Simulation summary

According to r2SCAN+rVV10, a-As5Ge26Se25Te44 (remark: a learned potential made the glass) has a dielectric constant (electronic part) of 12.0 and a static dielectric constant (electronic + ionic) of 20.1.